- tetragonal Ba₂NbO₄ (space group I4/mmm), start: r²SCAN: G0W0@r²SCAN quasiparticle weight Z at the Fermi level by G0W0 from r2SCAN 0.576, narrowing of the bands at the Fermi level by G0W0 from r2SCAN 3 %, occupied bandwidth by G0W0 from r2SCAN 1.37 eV
- tetragonal Cs₄BaI₅ (space group I4/m), start: r²SCAN: G0W0@r²SCAN quasiparticle weight Z at the Fermi level by G0W0 from r2SCAN 0.566, narrowing of the bands at the Fermi level by G0W0 from r2SCAN -1 %, occupied bandwidth by G0W0 from r2SCAN 0.45 eV